DFT results

At the HSE06+D3 level, calcium monoselenide (R-3m) shows a unit-cell volume (hexagonal axes) of 462.1 Å³ and a number of formula units Z of 6. At the r2SCAN+rVV10 level, LiTiPdAl (F-43m) shows a unit-cell volume (16 atoms) of 227.8 Å³.